GGA-PBEsol run on orthorhombic Ba5S4Te (#71) finished: unit-cell volume = 679.9 Å³, number of formula units Z = 2
r²SCAN run on trigonal ordered Cd0.875Zn0.125Se (#156) finished: unit-cell volume (16 atoms) = 450.4 Å³
PET-MAD-S 1.6 (machine-learned potential) run on orthorhombic La2NCl3 (#72) finished: unit-cell volume = 588.2 Å³, number of atoms in the cell = 24, volume per atom = 24.51 Å³
EAM (force field) run on Co2PtCu (P4mm) finished: unit-cell volume = 48.20 Å³, number of atoms in the cell = 4
SevenNet-l3i5 (machine-learned potential) run on Cs2PtCl3I3 (R3m) finished: unit-cell volume (hexagonal axes) = 1070 Å³, number of atoms in the cell = 27
r2SCAN+rVV10 run on CuSbTe2 (P3m1) finished: unit-cell volume (Z = 1) = 112.1 Å³
mBEEF run on trigonal PbSn2Te3 (#164) finished: unit-cell volume (6 atoms) = 195.7 Å³
GGA-PBEsol run on tetragonal ThBeSi (#109) finished: unit-cell volume (Z = 4) = 223.3 Å³
HSE run on cubic Ta2WIr (#225) finished: unit-cell volume = 260.9 Å³, number of formula units Z = 4, volume per atom = 16.31 Å³
GGA-PBEsol run on MgAlGaO4 (Imma) finished: unit-cell volume (28 atoms) = 279.5 Å³
r2SCAN+rVV10 run on triclinic C13H15ClMoO3 (#2) finished: unit-cell volume = 675.8 Å³, number of formula units Z = 2
r2SCAN+U run on cubic Rb2NiPdF6 (#225) finished: unit-cell volume (40 atoms) = 586.4 Å³